Crystal & Space group & Theory & Remark & Result & lab value \\
\hline
Sc2O2Se & Immm & DFT (r2SCAN) & - & density 3.999 g/cm³; mean distance to the nearest neighbour 2.213 Å; lattice constant a 3.563 Å; lattice constant b 3.978 Å; lattice constant c 11.77 Å; mean distance from the O site to its 4 nearest neighbours 2.117 Å & - \\
Ti3NbP5 & P3m1 & r2SCAN+rVV10 & - & density 4.63 g/cm³; energy above competing phases 61 meV/atom; cohesive energy 5.45 eV/atom; states at Fermi level 0.38 per eV per atom & - \\
MnPt7N16 & R-3 & DFT (r2SCAN) & - & density 12.29 g/cm³; energy above competing phases 396 meV/atom; cohesive energy 4.69 eV/atom & - \\
LiGaTeS & Pna2_1 & r2SCAN+rVV10 & - & density 4.06 g/cm³; energy above competing phases 30 meV/atom; cohesive energy 3.48 eV/atom & - \\
SrSc2SiO6 & P-1 & DFT (r2SCAN) & - & density 3.61 g/cm³; energy above competing phases 152 meV/atom; cohesive energy 6.57 eV/atom & - \\
amorphous Si91Al9 oxide & - & r2SCAN+rVV10 & a learned potential made the glass & density 2.260 g/cm³; Young's modulus 71.481 GPa; mean coordination of the cations 4.000; mean bond length 1.630 Å; formation energy -2.985 eV/atom & - \\
Cu2Ta4O11 & R-3c & r2SCAN+U & - & density 8.34 g/cm³; energy above competing phases 74 meV/atom & - \\
amorphous silicon germanium strontium oxide (Ge/(Si+Ge+Sr) = 0.33, Sr/(Si+Ge+Sr) = 0.15) & - & r2SCAN+rVV10 & a learned potential made the glass & density 3.179 g/cm³; Young's modulus 59.546 GPa; mean coordination of the cations 4.476; mean bond length 1.890 Å; formation energy -2.600 eV/atom & - \\
Mg2Cd2Se3S & Pmm2 & DFT (r2SCAN) & - & density 5.325 g/cm³; mean distance to the nearest neighbour 2.704 Å; lattice constant a 3.905 Å; lattice constant b 5.516 Å; lattice constant c 7.853 Å; mean distance from S to its 6 nearest neighbours 2.720 Å & - \\
ScFeGa5 & P4/mmm & DFT (r2SCAN) & - & density 6.716 g/cm³; mean distance to the nearest neighbour 2.550 Å; lattice constant a 4.109 Å; lattice constant c 6.580 Å; mean distance from the Fe site to its 8 nearest neighbours 2.420 Å & - \\
amorphous hafnium strontium scandium oxide (Sr/(Hf+Sr+Sc) = 0.35, Sc/(Hf+Sr+Sc) = 0.05) & - & r2SCAN+rVV10 & a learned potential made the glass & density 7.27 g/cm³ & - \\
BiRhSe & P2_13 & r2SCAN+rVV10 & - & density 10.32 g/cm³; energy above competing phases -110 meV/atom; cohesive energy 4.19 eV/atom & density 10.47 g/cm³ (pyrite type, 298 K, ordered, X-ray density) \\
Sc2BO2 & R-3m & DFT (r2SCAN) & - & density 4.04 g/cm³; energy above competing phases 87 meV/atom; cohesive energy 6.74 eV/atom; states at Fermi level 0.17 per eV per atom & - \\
In2SbTe2 & Cm & r2SCAN+rVV10 & - & density 5.51 g/cm³; energy above competing phases 68 meV/atom; cohesive energy 2.90 eV/atom & - \\
amorphous Se-Sb-S (28 at.% Sb and 14 at.% S, balance Se) & - & r2SCAN+rVV10 & a learned potential made the glass & density 4.767 g/cm³; Young's modulus 18.6 GPa; mean bond length 2.548 Å; formation energy -0.0944 eV/atom & - \\
amorphous zinc gallium tin oxide (Ga/(Zn+Ga+Sn) = 0.3, Sn/(Zn+Ga+Sn) = 0.3) & - & r2SCAN+rVV10 & a learned potential made the glass & density 5.86 g/cm³ & - \\
Fe3Ni2 & I4/mmm & DFT (r2SCAN) & - & density 8.35 g/cm³; energy above competing phases 62 meV/atom; cohesive energy 4.69 eV/atom; states at Fermi level 0.96 per eV per atom & - \\
Pt2AgCd4 & R-3m & DFT (r2SCAN) & - & density 11.63 g/cm³; energy above competing phases 24 meV/atom; cohesive energy 2.94 eV/atom; states at Fermi level 0.33 per eV per atom & - \\
Ir3Ge2 & P-3m1 & DFT (r2SCAN) & - & density 15.66 g/cm³; energy above competing phases 94 meV/atom; cohesive energy 6.00 eV/atom; states at Fermi level 0.22 per eV per atom & - \\
amorphous Fe-Co-Zr (26 at.% Co and 12 at.% Zr, balance Fe) & - & DFT (r2SCAN) & a learned potential made the glass & density 7.783 g/cm³; mean coordination 12.675; mean bond length 2.649 Å; formation energy 0.024 eV/atom & - \\
Tl2CdSnS4 & I-42m & DFT (r2SCAN) & - & density 6.09 g/cm³; energy above competing phases 11 meV/atom; cohesive energy 3.10 eV/atom & - \\
TaMoS4 & Cmm2 & r2SCAN+rVV10 & elastically unstable & density 5.90 g/cm³ & - \\
amorphous SiYON (33.1 at.% Si, 9.3 at.% Y, 12.7 at.% O and 44.9 at.% N) & - & r2SCAN+rVV10 & a learned potential made the glass & density 3.607 g/cm³; Young's modulus 192.305 GPa; mean coordination of the cations 4.596; mean bond length 1.953 Å; formation energy -1.678 eV/atom & - \\
ordered Hg0.75Mg0.25S & P-43m & DFT (r2SCAN) & - & density 6.229 g/cm³; mean distance to the nearest neighbour 2.497 Å; lattice constant a 5.859 Å; mean distance from the Mg site to its 4 nearest neighbours 2.457 Å & - \\